First-principles data

r2SCAN meta-GGA run on Bi0.5Sb0.5O2 [C2/c], chemically disordered alloy finished: E_f = -1.3 eV per atom
DFT (PBEsol) run on AgBi3Se6 [P-1] finished: bulk elastic modulus = 37 GPa
r2SCAN meta-GGA run on monoclinic ScSeO4 [Pc] finished: hole effective mass at 20° from the a* axis = 3.2 mₑ, hole mass 20° off the c-axis = 6.6 mₑ, effective hole mass parallel to b = 16 mₑ
r2SCAN meta-GGA run on B2 WTa finished: partial DOS of Ta 5d states at EF per eV and Ta atom = 0.53, partial DOS of W 5d states at EF per eV and W atom = 0.81
HSE06 hybrid DFT run on Al2VSe4 [P-3m1] finished: calculated direct gap Eg^dir = 1.85 eV
r2SCAN+U run on orthorhombic CoB4O7 (110) [Cmcm], BO termination above 3 O finished: outward relaxation of surface O atoms relative to the slab center = -0.04 Å, outward relaxation of surface B atoms relative to the slab center = -0.33 Å
r2SCAN meta-GGA run on tetragonal KP3 [I4/mcm] finished: static dielectric constant κ = 8
r2SCAN+U+rVV10 shifted to the HSE06 gap run on monoclinic VTl2Br4Cl2 [C2/m] finished: calculated absorption edge offset above Eg = 0.14 eV, energy at which direct absorption first reaches 10 per micrometre = 2.15 eV, direct optical absorption coefficient α at λ = 589 nm = 7.7 per μm, limiting efficiency of a 0.5-micrometre-thick solar cell based on the direct absorption spectrum = 22.8 %